When AuCaSb(110) surface (F-43m, #216) (slab: large) is calculated with RPBE, the OOH adsorption energy using the revised PBE functional of Hammer, Hansen and Nørskov is 2.23 eV.